Calculated properties

monoclinic Zn3TeS2 in Cc, monoclinic was studied in G0W0 with the Wannier-Mott model (from r2SCAN) (remark: with the binding by the Wannier-Mott model), where its computed G0W0+BSE optical gap equals 2.77 eV and its energy of the lowest-lying direct excitonic state at the G₀W₀+BSE level equals 2.77 eV.
Within r2SCAN+rVV10, tetragonal Sn2RbCl5 in I4/mcm, tetragonal is found to have a formation energy per atom of -1.53 eV/atom.
Within a fit to the RPA's screening (on r2SCAN's bands), monoclinic BiAsO3 in Cc, monoclinic is found to have an inverse screening radius of 1.31 Å⁻¹.
tetragonal GaCo4Y2Ge3 in P-4m2, tetragonal was studied in DFT-r2SCAN, where its Co–Ge nearest-neighbor distance equals 2.33 Å, its Co–Ga nearest-neighbor distance equals 2.38 Å and its Y–Co nearest-neighbor distance equals 3.06 Å.
trigonal Sn2ZrSe4Te2 in P3m1, trigonal was studied in optB88-vdW, where its DOS near EF (about ±0.2 eV) equals 0.208 states/eV per atom.
Ti(SO4)2 in R3 was studied in r2SCAN shifted to the HSE06 gap, where its direct absorption onset at α = 1 μm⁻¹ equals 3.98 eV, its computed absorption onset relative to the band gap equals 0.06 eV, its direct absorption onset at α = 10 μm⁻¹ equals 4.02 eV, its direct contribution to the absorption coefficient at 589 nm equals 0.00 per μm and its theoretical maximum power conversion efficiency of a 0.5 μm thick solar cell from direct absorption equals 0.0 %.
SrZnOS in P212121 was studied in DFT-r2SCAN, where its volume per atom equals 18.9 Å^3/atom.
Within DFT-HSE06, monoclinic CdAg2SiSe2S2 in C2, monoclinic is found to have a computed bandgap energy of 1.73 eV.
In the lab, SnSe (Pnma) shows a density of 6.179 g/cm³ (orthorhombic, 300 K) and a cohesive energy of 619 kJ/mol (heats of formation). α-SnSe was studied in r2SCAN+rVV10, where its ρ equals 6.04 g/cc, its signed distance to the hull of all other phases (positive above) equals -91 meV per atom and its cohesive energy Ec equals 3.56 eV/atom.
Within GW (G0W0 from r2SCAN), InRuO4 in P21/c is found to have a Z_VBM of 0.68 and a QP renormalization factor Z_CBM of 0.70.
Within DFT-PBEsol, rhombohedral BiCaO3 in R3, rhombohedral (at a pressure of 15 GPa) is found to have a volume per atom of 12.9 Å^3/atom.
Within DFT-r2SCAN, tetragonal Ir2VTa in P4/mmm, tetragonal is found to have a volume scaling exponent of the magnetic moment of 2.65 and a bulk modulus of 290 GPa.
Within DFT-r2SCAN, cubic GaZnScCa in F-43m, cubic is found to have a Ca 3d projected DOS at the Fermi level (states/eV per Ca atom) of 0.52, a Sc 3d projected DOS at the Fermi level (states/eV per Sc atom) of 0.77, a Zn 3d projected DOS at the Fermi level (states/eV per Zn atom) of 0.007, a Ga 4s projected DOS at the Fermi level (states/eV per Ga atom) of 0.021 and a Ga 4p projected DOS at the Fermi level (states/eV per Ga atom) of 0.15.
Electrons in Li2PdO2 in Immm was studied in r2SCAN+SOC, where its Seebeck coefficient α for a doping density of 1e+18/cm³ at 300 K equals -587 μV/K, its Seebeck coefficient α for a doping density of 1e+19/cm³ at 300 K equals -389 μV/K, its Seebeck coefficient α for a doping density of 1e+20/cm³ at 300 K equals -201 μV/K and its Seebeck coefficient α for a doping density of 1e+21/cm³ at 300 K equals -65 μV/K.
monoclinic AuY6Se3S2 in C2/m, monoclinic was studied in DFT-r2SCAN, where its Y 4d projected DOS at the Fermi level (states/eV per Y atom) equals 0.53, its Au 5d projected DOS at the Fermi level (states/eV per Au atom) equals 0.053, its Se 4p projected DOS at the Fermi level (states/eV per Se atom) equals 0.080 and its S 3p projected DOS at the Fermi level (states/eV per S atom) equals 0.049.
tetragonal Pt2CuO4 in I41/a, tetragonal was studied in r2SCAN+U, where its bulk modulus K equals 113 GPa.
orthorhombic GaBiSr2S5 in Cmc21, orthorhombic (evaluated at temperature T = 600 K) was studied in r2SCAN+rVV10, where its κ-weighted median phonon group velocity for transport along the most conductive direction equals 1.5 km/s and its median lifetime of heat-carrying phonons along the direction of highest thermal conductivity equals 3.1 ps.
tetragonal SnScBa in P4/nmm, tetragonal was studied in DFT-r2SCAN, where its Sn 5p PDOS per atom integrated over occupied states equals 4.0 and its centroid of the occupied Sn 5p PDOS (EF = 0) equals -1.71 eV.
orthorhombic AlZr2Si3 in Amm2, orthorhombic was studied in DFT-r2SCAN, where its colour parameter L* equals 76, its a* value equals -1, its b* equals 0.00 and its CIELAB chroma equals 1.
orthorhombic Sn2Ga2Y5 in Cmce, orthorhombic was studied in DFT-r2SCAN, where its colour parameter L* equals 71, its a* value equals 5, its b* equals 7 and its CIELAB chroma equals 8.
Within DFT-PBEsol, orthorhombic PdCs2Te2 in Immm, orthorhombic is found to have a computed bandgap energy of 0.71 eV.
Within r2SCAN+rVV10, antiperovskite La3InN in Pm-3m is found to have a bare intraband plasma frequency ħω_p of 3.18 eV, a lowest-energy plasmon of 10.99 eV, a Q_LSP (−ε′/ε″) at 633 nm of 0.26, a solar absorptance of an opaque sample of 47 %, a light transmittance τv of a 10 nm layer of 32 % and an avg. Im ε_inter for λ from 800 to 2500 nm of 21.
rhombohedral Zn4PtRh3 in R-3m, rhombohedral was studied in DFT-r2SCAN, where its real part of the dielectric function at 633 nm equals -1.2 and its imaginary permittivity ε″ at 633 nm equals 17.
amorphous Co0.73Fe0.15B0.12 was studied in DFT-r2SCAN (remark: a learned potential made the glass), where its mass density equals 8.353 g/cc, its CN_avg equals 12.2, its mean bond length ⟨d⟩ equals 2.463 Å and its ΔEf equals 0.0582 eV/atom.